Task: estimate the PET-OMat-S (machine-learned potential) result for AuAg$_{4}$In$_{3}$ [P-6m2, No. 187].
Answer: unit cell volume 169.0 Å³ and number of atoms in the cell 8

Q: What does PET-OMAD-S (machine-learned potential) give for LiBO2 [I-42d]?
A: The unit cell volume is 114.5 Å³, the number of atoms in the cell is 16 and the volume per atom is 7.158 Å³.